First-principles data

formula  symmetry  theory  calculated energy band gap [eV]
Rb3La2CeO6  C2/m  hybrid DFT (HSE06)  2.43